formula, space group, case, theory, result
AuBiCaSr, F4̄3m, -, r²SCAN shifted to the HSE06 gap with spin–orbit coupling, direct optical absorption coefficient α at λ = 589 nm 71 per μm; photovoltaic efficiency limit of a 0.5 μm film from direct optical transitions 0.3 %
H₂I₄LaY, P6̄m2, -, HSE06, calculated bandgap 3.6 eV
HfCoAs, F-43m, at 300 K, r2SCAN, κL 20 W/mK; phonon thermal conductivity of the isotopically pure crystal 20 W/mK; κ_lat (grain size 100 nm) 11 W/mK; lattice contribution to the thermal diffusivity 8.3 mm²/s; isochoric volumetric heat capacity 2.40 MJ/(m³ K); anharmonic phonon linewidth as a percentage of phonon frequency (weighted by heat capacity) 0.47
Ba₄CaCr₄Cu₂F₂₈, C2, -, r²SCAN+U, formation energy -3.3 eV per atom
Au₂HfPd₂, C2/m, -, r2SCAN, bulk resistivity times mean free path along the axis where the product is largest 21.0 ×10⁻¹⁶ Ω m²
Sr0.5Ba0.5WO4, I41/a, random alloy, HSE06, "bandgap to the lowest conduction state at the zone-edge wave vector (0, 0, 1) 6.26 eV; energy gap Eg from the VBM to the CB valley at k ≈ (0.36, 0.54, 0) 6.38 eV; energy gap Eg from the VBM to the CB valley at k ≈ (0.3, 0.06, 1) 6.48 eV"
(0001)-oriented Li₂MnN₂ surface, P3̄m1, -, r2SCAN, surface energy 0.3 J m⁻²
Ga6Al5, C2/m, -, r2SCAN, hyperbolic window width 0.00 eV; mean interband ε″ (800–2500 nm) 102
Nb4Fe3Ge, Im-3m, "double counting: fixed, bands: r2scan, kelvin: 600", r²SCAN+DMFT at 600 K with a fixed double counting, "DMFT magnetic-ion character of the band-edge states (lesser of the two edge values, 0 if there is no gap or a broad band defines it) 0.00 %"
MgZrN2, R-3m, -, r2SCAN, "calculated direct gap Eg,dir 2.480 eV"
InP₂S₆, R3, -, r²SCAN+rVV10, compression modulus 23 GPa
CoFeSc₆, I4/mmm, -, r²SCAN with spin–orbit coupling, Co orbital magnetic moment (spin quantization axis along c) 0.044 Bohr magnetons; Co orbital moment for magnetization along the a axis 0.046 Bohr magnetons
CrO₃Ti, P1, -, r²SCAN+U and HSE06, highest polar LO phonon frequency 734 cm^-1
Cu₂S₄TiZn, I4̄2m, -, HSE06 with spin–orbit coupling, thermoelectric power of the undoped crystal at 900 K -217 μV K⁻¹
Fr₃O₈V₃, P3̄m1, -, r²SCAN+U, separation of the two highest valence bands in the VBM spin channel 0.08 eV
Bi₂O₂Te, I4/mmm, "Bi vacancy hopping, ion charge: 3, path: the easiest that leads in all three directions", r²SCAN on a learned potential's paths, 3D migration barrier 2.48 eV